Simulation summary

Task: estimate the r²SCAN+rVV10 result for CuS (0001)/Lu2Si2O7 (110).
Answer: shortest distance across 2.08 Å

Q: What does r2SCAN give for orthorhombic VTmO3(001)?
A: The surface energy is 1.76 J/m2.

Q: What does r2SCAN give for CuAl2S4 in Fd-3m?
A: The interband ε2 (0.5 eV) is 22, the interband ε2 (0.75 eV) is 5.8, the interband ε2 (1 eV) is 6.3, the interband ε2 (1.25 eV) is 3.2, the interband ε2 (1.5 eV) is 1.1 and the interband ε2 (2 eV) is 0.62.

Task: estimate the r²SCAN+U result for Sn2GaCeCl8 in #2.
Answer: distance to the next valence band of its spin 0.44 eV and distance to the valence top of the other spin 0.44 eV

Task: estimate the r²SCAN+rVV10 result for Bi2SrSe4 in #166.
Answer: quadrupole coupling size (Bi) 36.8 MHz and highest NQR line (Bi) 6.14 MHz

Q: What does r2SCAN give for Al2MgB6 in #191?
A: The shear modulus is 142 GPa, the Young's modulus is 340 GPa, the Poisson ratio is 0.20, the density is 3.04 g/cm³, the hydrostatic bulk modulus is 183 GPa and the universal anisotropy index is 3.4.

Q: What does r²SCAN+U give for CeMnPuO6 in P42nm?
A: The sizes of spin moments (with spin-orbit coupling, Mn) is 3.39 μB, the sizes of spin moments (with spin-orbit coupling, Pu) is 2.55 μB and the net spin moment (with spin-orbit coupling) is 6.84 μB per formula unit.

Task: estimate the r2SCAN result for Ho3AlC in Pm-3m.
Answer: interband ε2 (3 eV) 17 and interband ε2 (5 eV) 5.6